Simulation summary

LaNiB (P-1) / r²SCAN / cell volume V 201.8 Å³ / number of atoms in the cell 12
monoclinic Bi4O12ScY3 (Pm) / r²SCAN+D3(BJ) / cell volume V 297.7 Å³ / number of formula units Z 1 / volume per atom 14.89 Å³
orthorhombic Co4Y3 (Amm2) / PBE / cell volume V 518.8 Å³ / number of atoms in the cell 28
orthorhombic Ge4Y3 (Cmcm) / PET-MAD-S 1.6 (machine-learned potential) / cell volume V 624.2 Å³ / number of formula units Z 4
cubic Cu3Ta (Fm-3m) / MACE-MPA-0 (machine-learned potential) / cell volume V 215.4 Å³ / number of formula units Z 4
cubic CaIn (Pm-3m) / r²SCAN / cell volume V (2 atoms) 56.58 Å³
La3Zn2 (I4/mmm) / r²SCAN / cell volume V (Z = 2) 286.8 Å³ / volume per atom 28.68 Å³
trigonal AgH6NaPt (P312) / r²SCAN+rVV10 / cell volume V 99.39 Å³ / number of formula units Z 1